Computed values

crystal & symmetry & theory & remark & result \\
\hline
vacancy-ordered double perovskite cesium zirconium bromide & Fm$\bar{3}$m, #225 & rVV10 & - & Debye temperature from elastic wave velocities 136.8 K \\
RuO(SO4) & C2/c & hybrid DFT (HSE06) & - & computed band gap 2.16 eV \\
Zr4Ti3Mn5V4 & I4mm & PET-OMat-S (machine-learned potential) & - & enthalpy of formation 0.00 eV per atom \\
Fm-3m HfB12(111) on P6322 BaAl2O4(0001) & - & r2SCAN+rVV10 & this method failed a lab check: work of separation & work of separation 1.74 J m-2 \\
hexagonal scandium monotelluride & P6$_3$/mmc, #194 & hybrid DFT (HSE06) & - & lowest Γ-point phonon frequency excluding acoustic modes (imaginary reported as negative) 75.98 cm⁻¹ \\
Ti4AuInN2 & P-6m2 & DFT (r2SCAN) & - & ρ(300 K) 38.0 μΩ-cm \\
tetragonal Cu$_3$Ga$_4$PtSr$_2$ & P$\bar{4}$m2, #115 & DFT (r2SCAN) & - & computed electronic band gap E$_g$ with SOC included 0.00 eV \\
monoclinic As$_2$Ba$_2$FeO$_6$ & C2/m, #12 & r2SCAN+U & - & electron effective mass m$_e$* at 24° from c 0.76 mₑ; effective electron mass in the b direction 2.0 mₑ; conduction-band effective mass at 10° from [101] 2.4 mₑ \\
tetragonal O$_4$VZr & I4$_1$md, #109 & r2SCAN+U & - & hole effective mass in the ab plane 2.0 mₑ; m$_h$* (∥ c) 3.0 mₑ \\
tetragonal CaGe$_4$Mn$_4$Y & P4/mmm, #123 & DFT (r2SCAN) & - & maximum spin moment within an atomic sphere 3.57 μB; E(best non-AM order) − E(best AM order) -46 meV per magnetic atom \\
P3121 IrGe4(10-10) on C2221 Y3TaO7(110) & - & r2SCAN+rVV10 with HSE06 band edges & this method failed a lab check: a barrier's change between two metals on one substrate & E$_c$ − E$_F$ at the interface 1.23 eV; E$_F$ − E$_v$ at the interface 3.83 eV \\
monoclinic NaO$_4$V$_2$ & C2/c, #15 & HSE06, on the structure from r2SCAN+U & - & high-frequency dielectric constant ε$_∞$ 10.04 \\